HSE06 hybrid DFT run on Cu3InSb [P-6m2] finished: conventional cell volume (5 atoms) = 89.35 Å³
DFT (PBEsol) run on NiPdFe [C2/m] finished: conventional cell volume = 146.9 Å³, number of formula units Z = 4, volume per atom = 12.24 Å³